We ran r²SCAN+rVV10 on AgSe2 in C2/m and found that its absorptive part of the interband relative permittivity at 3 eV is 3.3 and its absorptive part of the interband relative permittivity at 5 eV is 6.6.